| formula | space group | system | method | result |
|---|---|---|---|---|
| ZrRh6Ge4 | P-6m2 | - | r²SCAN | mean interband ε2 from 800 to 2500 nm 36 |
| rhombohedral RhFe3Zn2O8 | R-3m | at 600 K | r2SCAN+U | frequency below which heat is carried in 100 nm grains (50%) 86 cm-1; frequency below which heat is carried in 100 nm grains (90%) 235 cm-1 |